Within DFT-r2SCAN, TlIn$_{2}$GaSe$_{4}$ [#23] is found to have a volume of the conventional unit cell of 440.5 Å³ and a number of atoms in the cell of 16. Within PET-OMat-S (machine-learned potential), GaVC2 [P3m1, #156] is found to have a unit cell volume (12 atoms) of 146.6 Å³. Np$_{2}$Te$_{5}$ [#137] was studied in PET-OMat-S (machine-learned potential), where its unit-cell volume (14 atoms) equals 414.1 Å³. Within DFT-r2SCAN, FeB-type LaSi is found to have a unit cell volume (8 atoms) of 206.7 Å³. Within rev-vdW-DF2, HfPt2Se4Te2 [P1] is found to have a unit-cell volume of 217.7 Å³ and a number of atoms in the cell of 9. Within PET-OMat-S (machine-learned potential), HfRhSi$_{2}$ [#31] is found to have a unit cell volume (Z = 2) of 121.2 Å³. Within DFT-HSE06, Ca$_{2}$SnF$_{8}$ [#12] is found to have a cell volume of 310.9 Å³ and a number of formula units Z of 2. MgMnInO$_{4}$ [#91] was studied in r2SCAN+U, where its volume of the unit cell equals 324.0 Å³ and its number of formula units Z equals 4. Within DFT-PBEsol, Al$_{4}$Se$_{3}$S$_{3}$ [#1] is found to have a volume of the conventional unit cell of 229.8 Å³ and a number of formula units Z of 1. Within DFT-PBEsol, BAlNSb [Pmc21] is found to have a unit cell volume of 136.9 Å³ and a number of atoms in the cell of 8. NiInSn [#46] was studied in PET-OMat-S (machine-learned potential), where its cell volume equals 228.2 Å³ and its number of atoms in the cell equals 12. Gd$_{2}$C [#166] was studied in vdW-DF-cx, where its volume of the unit cell (hexagonal axes) equals 205.3 Å³ and its number of atoms in the cell equals 9. CuAu-ordered Ga$_{0.5}$Al$_{0.5}$As [#115] was studied in DFT (LDA), where its volume of the unit cell equals 89.29 Å³ and its number of atoms in the cell equals 4. CaHgSe$_{2}$ [#166] was studied in DFT-r2SCAN, where its conventional cell volume (hexagonal axes, 12 atoms) equals 303.1 Å³ and its volume per atom equals 25.26 Å³. Hg$_{4}$OTe$_{3}$ [#156] was studied in DFT-r2SCAN, where its volume of the conventional unit cell (8 atoms) equals 246.2 Å³. Rb$_{2}$InBiH [#11] was studied in r2SCAN+rVV10, where its conventional cell volume (10 atoms) equals 325.6 Å³ and its volume per atom equals 32.56 Å³. Sr2Sc2CuAgTe6 [No. 38] was studied in DFT-HSE06, where its cell volume equals 685.0 Å³ and its number of atoms in the cell equals 24. Within DFT-PBEsol, Cs2I3BrF2 [I4mm] is found to have a volume of the unit cell (Z = 2) of 584.6 Å³ and a volume per atom of 36.53 Å³. SrAu$_{2}$S$_{2}$ [#141] was studied in DFT-r2SCAN, where its unit cell volume equals 488.6 Å³, its number of formula units Z equals 4 and its volume per atom equals 24.43 Å³. WGeSi [#99] was studied in DFT (LDA), where its volume of the unit cell equals 167.4 Å³, its number of formula units Z equals 4 and its volume per atom equals 13.95 Å³. Within MACE-MPA-0 (machine-learned potential), Pd$_{9}$Ni$_{2}$S [#123] is found to have a cell volume of 175.1 Å³, a number of formula units Z of 1 and a volume per atom of 14.59 Å³. CaAuMgZnGa [C2] was studied in DFT-r2SCAN, where its unit-cell volume equals 205.3 Å³ and its number of formula units Z equals 2. Within DFT-r2SCAN, Ga$_{8}$Al$_{7}$Ge$_{2}$SiAs$_{14}$ [#8] is found to have a cell volume (64 atoms) of 1460 Å³ and a volume per atom of 22.81 Å³. RbVS2 [C2/c] was studied in r2SCAN+rVV10, where its volume of the unit cell equals 425.4 Å³ and its number of atoms in the cell equals 16.